At the GGA-PBEsol level, NbTaBaO₆ in #173 shows an enthalpy of formation of -2.99 eV atom⁻¹.

At the GGA-PBEsol level, TaHf2C3 in P-3m1 shows an enthalpy of formation of -0.93 eV atom⁻¹.

At the r²SCAN level, Cs2SnO2F2 in I4/mmm shows an enthalpy of formation of -2.32 eV atom⁻¹.

According to r2SCAN+rVV10, AuAgTe₂ in #164 has an enthalpy of formation of 0.05 eV atom⁻¹.

At the r2SCAN+rVV10 level, Bi2Zr2S7 in R-3m shows an enthalpy of formation of -1.13 eV atom⁻¹.

According to r²SCAN, TlCu6S4 in I4/mmm has an enthalpy of formation of -0.26 eV atom⁻¹.

At the r²SCAN level, MnLaSbO in #129 shows an enthalpy of formation of -2.02 eV atom⁻¹.

At the r2SCAN+rVV10 level, Tb3TiBi5 in P63/mcm shows an enthalpy of formation of -0.78 eV atom⁻¹.

At the GGA-PBEsol level, potassium bismuth sulfide in #166 shows an enthalpy of formation of -0.84 eV atom⁻¹.

According to MACE-MPA-0 (machine-learned potential), Cd₂LaGe₂ in #164 has an enthalpy of formation of -0.40 eV atom⁻¹.

According to r²SCAN, Ga₅Au₂Sr in #99 has an enthalpy of formation of -0.46 eV atom⁻¹.

At the HSE06+D3 level, cotunnite-type lead(II) bromide in #62 shows an enthalpy of formation of -0.99 eV atom⁻¹. In experiments on it, the formation enthalpy is -278.7 kJ/mol (orthorhombic, 298 K).

According to r2SCAN+U, FeP₂O₇ in #4 has an enthalpy of formation of -2.06 eV atom⁻¹.

At the PET-MAD-S 1.6 (machine-learned potential) level, Al₂Nb₄CN in #164 shows an enthalpy of formation of -0.70 eV atom⁻¹.

According to r²SCAN, GaLa₃ in #221 has an enthalpy of formation of -0.31 eV atom⁻¹.

According to HSE, BeCu₂O₃ in #119 has an enthalpy of formation of -1.40 eV atom⁻¹.

At the HSE level, potassium hexafluorophosphate in #148 shows an enthalpy of formation of -2.94 eV atom⁻¹. Measurements on KPF6 (phase not stated) find a formation enthalpy of -2337 kJ/mol.

At the GGA-PBE level, AuAgLa₂ in #225 shows an enthalpy of formation of -0.53 eV atom⁻¹.

According to r2SCAN+U, TaMnBr₆ in #162 has an enthalpy of formation of -1.09 eV atom⁻¹.

According to GGA-PBE, TiPtTl₂S₄ in #140 has an enthalpy of formation of -0.73 eV atom⁻¹.

At the r²SCAN level, ScAu2Al in Fm-3m shows an enthalpy of formation of -0.73 eV atom⁻¹.

At the r2SCAN+rVV10 level, strontium peroxide in #139 shows an enthalpy of formation of -2.16 eV atom⁻¹. In the lab, it shows a formation enthalpy of -633.4 kJ/mol (298 K).

According to HSEsol, strontium nitride fluoride in #166 has an enthalpy of formation of -1.96 eV atom⁻¹.

According to r2SCAN+D4, germanium telluride in #62 has an enthalpy of formation of -0.02 eV atom⁻¹. When GeTe (R3m) is measured, the formation enthalpy is -7.8 kcal/mol (298 K).

According to r²SCAN, Nb₆O₁₃ in #12 has an enthalpy of formation of -2.80 eV atom⁻¹.

According to r2SCAN+rVV10, CdPb₂O₂Cl₂ in #12 has an enthalpy of formation of -1.43 eV atom⁻¹.

At the r2SCANh level, Na2MgPdH4 in P4/mmm shows an enthalpy of formation of -0.30 eV atom⁻¹.

According to r²SCAN, NiCaLi₂H₄ in #121 has an enthalpy of formation of -0.41 eV atom⁻¹.

At the vdW-DF-cx level, La₂PoI₂ in #164 shows an enthalpy of formation of -1.35 eV atom⁻¹.

According to r2SCAN+rVV10, IOF in #19 has an enthalpy of formation of -0.74 eV atom⁻¹.

According to r²SCAN, WNbCa₂O₆ in #14 has an enthalpy of formation of -2.81 eV atom⁻¹.

At the r²SCAN level, MgSnN2 in I-42d shows an enthalpy of formation of -0.48 eV atom⁻¹.